{"compound": "PbBiO2I", "space_group": "Cmcm", "method": "r2SCAN, quasi-harmonic to first order", "r²SCAN orientation-averaged coefficient of linear thermal expansion at 300 K [×10⁻⁶ K⁻¹]": 19.7, "average Grüneisen parameter at 300 K (r2SCAN)": 1.46}